Calculated properties

ZrTi2H4 in Fd-3m | r2SCAN meta-GGA | distance between the nearest titanium and hydrogen atoms 1.89 Å | distance between the nearest zirconium and hydrogen atoms 2.03 Å
InGaSb2 in I-42d, holes | HSE06+SOC | Seebeck coefficient at 900 K and a carrier concentration of 1e+18 cm⁻³ 22 uV/K | Seebeck coefficient at 900 K and a carrier concentration of 1e+19 cm⁻³ 335 uV/K | Seebeck coefficient at 900 K and a carrier concentration of 1e+20 cm⁻³ 174 uV/K
KBaMnCl5 in C2/c | r2SCAN+U+rVV10 | V/N 33.6 Å^3/atom
corundum (Al2O3), interstitial Cu next to N at the O position | PBE0 (remark: N_O–Cu_i(+5) may not be converged) | transition level (5+/3+) above E_v 0.53 eV
Sc3AgIn2(110) slab in P4/mmm, d_slab = 9.5 Å | HSE06 hybrid DFT (remark: doubtful: it includes the strain energy of another functional's geometry) | surface energy σ 1.14 J m⁻²
aragonite-type PrBO3, Si at the B position, at the chemical potential limit most favorable to the defect | r2SCAN with HSE06 band edges | defect formation energy ΔH_D,q (q = +1, E_F = E_V) -1.04 eV | defect formation energy ΔH_D,q (q = 0, E_F = E_V) 2.65 eV | defect formation energy ΔH_D,q (q = -1, E_F = E_V) 6.47 eV
PdPtGa2 in P21 | r2SCAN meta-GGA | Drude plasma frequency 3.65 eV | RMS Fermi velocity 5.93 ×10⁵ m/s | λ × ρ_0 22.6 ×10⁻¹⁶ Ω m² | smallest principal plasma frequency 3.42 eV | maximum plasma frequency 3.85 eV | ρλ product along the best axis 20.6 ×10⁻¹⁶ Ω m²
Pm-3m LaCd(111) on I4/mmm Li2CN2(101) | r2SCAN+rVV10 | minimum interfacial distance 2.67 Å | interface dipole 0.80 eV
Ba4Hf3O10 in I4/mmm, K at the Ba position, Wyck. 4e, frac. coords [0, 0, 0.3] | r2SCAN with HSE06 band edges | zero-phonon line for electron capture in charge state 0 4.49 eV | d_FC (electron capture, initial charge state 0) 1.07 eV | average phonon energy ⟨ħω⟩ for electron trapping at a defect of charge 0 46 meV | lower limit of the Huang-Rhys parameter for electron capture at q = 0 23.3 | classical NMP barrier (e⁻ capture, initial charge state 0) 2.74 eV | emission peak energy for radiative electron capture in charge state 0 3.42 eV
Sr4Se3 in R-3m | G₀W₀@r2SCAN | reduction in band dispersion at E_F by G₀W₀ corrections to r²SCAN -8 % | r2SCAN+G0W0 occupied QP bandwidth 1.95 eV | G0W0 quasiparticle weight at the Fermi level (r2SCAN starting point) 0.616
In4Te3 in Pnnm, interstitial Zn | a hydrogen-like model (on r2SCAN+rVV10's band mass) (remark: a hydrogen-like estimate) | depth of the donor charge transition level from the CBM 0.00 eV | depth of the defect's deepest level from the nearer band edge 0.01 eV
Pt(100) (Fm-3m) deposited on SnF4(001) (I4/mmm) | r2SCAN+rVV10 (remark: this method failed a lab check: work of separation) | ideal work of separation (W_sep) 0.362 J m⁻²